Computed values

According to r2SCAN, CuS3Br (Pmna) has a mean electron effective mass of 0.89 m_e.
According to r2SCAN+rVV10, BeSnCl4 (Pmn21) has a mean electron effective mass of 0.96 m_e.
According to r2SCAN, K2GeTeO6 (R3) has a mean electron effective mass of 0.52 m_e.
At the PBEsol level, a sheet of Hf3S4Se2 (remark: doubtful) shows a mean electron effective mass of 0.34 m_e.
According to HSE03, Ca2Mg2AsS2Cl (Imm2) has a mean electron effective mass of 0.25 m_e.
At the r2SCAN level, Mg4SnGe (P4/mmm) shows a mean electron effective mass of 0.22 m_e.
At the r2SCAN level, NaZn3F7 (C2/c) shows a mean electron effective mass of 0.52 m_e.
According to r2SCAN, K2HfI6 (R-3) (remark: doubtful) has a mean electron effective mass of 1.31 m_e.